According to r²SCAN+rVV10, Sn-119 Moessbauer spectrometry of RaSnS₃ (Pnma) has a Sn isomer shift relative to CaSnO₃ or SnO₂ of 1.16 mm/s, a Sn quadrupole splitting of 0.80 mm/s, a principal component of the electric field gradient at the tin site of -9.36 ×10²¹ V/m² and an EFG asymmetry parameter η at the Sn site of 0.45.
At the r2SCAN level, Sn-119 Moessbauer spectrometry of SnNb₂F₁₁ (Ibam) shows a Sn isomer shift relative to CaSnO₃ or SnO₂ of 4.77 mm/s, a Sn quadrupole splitting of 0.12 mm/s, a principal component of the electric field gradient at the tin site of -1.39 ×10²¹ V/m² and an EFG asymmetry parameter η at the Sn site of 0.18.
At the r2SCAN level, Sn-119 Moessbauer spectrometry of Pd₂SnBi (Pmmn) shows a Sn isomer shift relative to CaSnO₃ or SnO₂ of 1.95 mm/s, a Sn quadrupole splitting of -0.55 mm/s, a principal component of the electric field gradient at the tin site of 6.39 ×10²¹ V/m² and an EFG asymmetry parameter η at the Sn site of 0.48.
According to r2SCAN, Sn-119 Moessbauer spectrometry of HfRuSn (Pnma) has a Sn isomer shift relative to CaSnO₃ or SnO₂ of 1.49 mm/s, a Sn quadrupole splitting of -0.92 mm/s, a principal component of the electric field gradient at the tin site of 11.1 ×10²¹ V/m² and an EFG asymmetry parameter η at the Sn site of 0.18.
According to r2SCAN, Sn-119 Moessbauer spectrometry of U₂SnN₂ (I4/mmm) has a Sn isomer shift relative to CaSnO₃ or SnO₂ of 2.10 mm/s, a Sn quadrupole splitting of 1.10 mm/s, a principal component of the electric field gradient at the tin site of -13.3 ×10²¹ V/m² and an EFG asymmetry parameter η at the Sn site of 0.00.
At the r2SCAN level, the 119Sn Mössbauer spectrum of Rh3PdSn2 (Cmmm) shows a Sn isomer shift relative to CaSnO₃ or SnO₂ of 1.38 mm/s, a Sn quadrupole splitting of 0.35 mm/s, a principal component of the electric field gradient at the tin site of -4.24 ×10²¹ V/m² and an EFG asymmetry parameter η at the Sn site of 0.02.
At the r2SCAN level, the 119Sn Mössbauer spectrum of La2Mg6Sn3 (P-62m) shows a Sn isomer shift relative to CaSnO₃ or SnO₂ of 1.81 mm/s, a Sn quadrupole splitting of -0.31 mm/s, a principal component of the electric field gradient at the tin site of 3.39 ×10²¹ V/m² and an EFG asymmetry parameter η at the Sn site of 0.83.
According to r2SCAN, Sn-119 Moessbauer spectrometry of Nb₆MoSn (Pm3̄) has a Sn isomer shift relative to CaSnO₃ or SnO₂ of 1.46 mm/s and a Sn quadrupole splitting of 0.00 mm/s.
According to r2SCAN, Sn-119 Moessbauer spectrometry of Y₃Pd₄Sn (Pm) has a Sn isomer shift relative to CaSnO₃ or SnO₂ of 1.58 mm/s, a Sn quadrupole splitting of 0.20 mm/s, a principal component of the electric field gradient at the tin site of -2.22 ×10²¹ V/m² and an EFG asymmetry parameter η at the Sn site of 0.83.
According to r2SCAN, Sn-119 Moessbauer spectrometry of Pt₃Sn (P6₃/mmc) has a Sn isomer shift relative to CaSnO₃ or SnO₂ of 1.17 mm/s, a Sn quadrupole splitting of 0.35 mm/s, a principal component of the electric field gradient at the tin site of -4.24 ×10²¹ V/m² and an EFG asymmetry parameter η at the Sn site of 0.00.
At the r2SCAN level, the 119Sn Mössbauer spectrum of Sr2Mn2SnO8 (C2/m) shows a Sn isomer shift relative to CaSnO₃ or SnO₂ of 0.27 mm/s, a Sn quadrupole splitting of -1.08 mm/s, a principal component of the electric field gradient at the tin site of 11.6 ×10²¹ V/m² and an EFG asymmetry parameter η at the Sn site of 0.88.